DFT-HSE06 gives ZrCo2Si2 [I4/mmm, #139] a calculated band-gap energy of 0.00 eV. DFT-HSE06 gives Zn3Se2Te [P3m1, #156] a calculated band-gap energy of 1.53 eV. DFT-HSE06 gives Ba4Ir6O19 [I23, #197] a calculated band-gap energy of 0.95 eV. DFT-HSE06 gives BaMg(SO4)2 [R-3, #148] a calculated band-gap energy of 8.16 eV.